| Formula | Symmetry | Functional | Δn at 589 nm (for hν < direct E<sub>g</sub>) | Index of refraction at λ = 589 nm (if hν is below the direct bandgap) |
|---|---|---|---|---|
| CsRe<sub>3</sub>O<sub>6</sub>F<sub>10</sub> | P-1 | r2SCAN with independent particles and HSE06's gap, at 589 nm | 0.196 | 1.74 |
| cubic BaZrO<sub>3</sub> | - | r2SCAN with independent particles and HSE06's gap, at 589 nm | 0.000 | 2.08 |